Crystal & Functional & Result \\
\hline
monolayer Mo$_{0.5}$W$_{0.5}$S$_{2}$ stacked on monolayer ZrSeS & HSE06 with r2SCAN's spin-orbit shift & calculated energy gap of ZrSeS 1.38 eV; calculated energy gap of Mo$_{0.5}$W$_{0.5}$S$_{2}$ 2.05 eV \\
monolayer tin disulfide stacked on monolayer gallium selenide & HSE06 with r2SCAN's spin-orbit shift & calculated energy gap of GaSe 2.98 eV; calculated energy gap of SnS$_{2}$ 2.46 eV \\
monolayer magnesium chloride stacked on monolayer tin selenide & HSE06 with r2SCAN's spin-orbit shift & calculated energy gap of SnSe 1.51 eV; calculated energy gap of MgCl$_{2}$ 7.44 eV \\
MoSeS on WS2 & HSE06 with r2SCAN's spin-orbit shift & calculated energy gap of WS$_{2}$ 2.04 eV; calculated energy gap of MoSeS 1.94 eV \\
monolayer tungsten sulfoselenide stacked on monolayer tin disulfide & HSE06 with r2SCAN's spin-orbit shift & calculated energy gap of SnS$_{2}$ 2.46 eV; calculated energy gap of WSeS 1.90 eV \\
monolayer lanthanum oxyiodide stacked on monolayer hafnium disulfide & HSE06 with r2SCAN's spin-orbit shift & calculated energy gap of HfS$_{2}$ 2.01 eV; calculated energy gap of LaOI 4.50 eV \\
monolayer platinum diselenide stacked on monolayer ZnPS$_{3}$ & HSE06 with r2SCAN's spin-orbit shift & calculated energy gap of ZnPS$_{3}$ 3.430 eV; calculated energy gap of PtSe$_{2}$ 1.741 eV \\
monolayer gallium selenide stacked on monolayer magnesium thioaluminate & HSE06 with r2SCAN's spin-orbit shift & calculated energy gap of MgAl$_{2}$S$_{4}$ 3.018 eV; calculated energy gap of GaSe 2.983 eV \\